First-principles data

| Crystal | Space group | System | Functional | Remark | Result |
|---|---|---|---|---|---|
| SiO2 | P3221 | Ag migration by the interstitial mechanism, α-quartz, charge +1 | DFT (r2SCAN) | - | ΔEm ([0 0 1] direction) 0.07 eV; migration barrier ΔEm in all three dimensions (upper limit) 0.89 eV |
| 4H-silicon carbide | - | gallium diffusing interstitially, triply positive | RPA+ on r2SCAN's orbitals | this method missed its lab check | energy barrier for diffusion within the (0 0 1) plane 1.63 eV |
| AlN | P63mc | As migration by the vacancy mechanism, wurtzite, on N's site, paired with a vacancy of N, charge +1 | DFT (r2SCAN) | - | migration energy barrier Em parallel to the (0 0 1) plane 4.89 eV; energy of the highest saddle point for an impurity jump 3.44 eV; migration barrier ΔEm in all three dimensions (upper limit) 5.06 eV |